First-principles data

r2SCAN+rVV10 with HSE06 band edges gives the cubic CdTe(110)/rhombohedral KNdTe$_2$(10$\bar{1}$4) interface (remark: 4f levels left out) a valence band step from the substrate to the film of 0.0347 eV and a conduction band step from the substrate to the film of -0.263 eV.